Calculated properties

| Compound | Space group | Functional | max. plasma freq. [eV] | Plasma frequency anisotropy ω_p,max/ω_p,mid |
|---|---|---|---|---|
| orthorhombic CaHPd10Sr | Cmmm | r2SCAN+rVV10 | 4.21 | 1.2 |
| orthorhombic C7Re2Sc4Zr | Cmmm | r2SCAN+rVV10 | 3.50 | 1.1 |
| Ba2Ge5Si | Amm2 | r2SCAN+rVV10 | 9.23 | 3.3 |
| orthorhombic GeSi2Y5 | Cmcm | r2SCAN+rVV10 | 1.73 | 1.0 |
| monoclinic Bi6INi | C2/m | r2SCAN+rVV10 | 3.53 | 2.9 |
| tetragonal Ag2Y | I4/mmm | r2SCAN+rVV10 | 4.77 | 1.0 |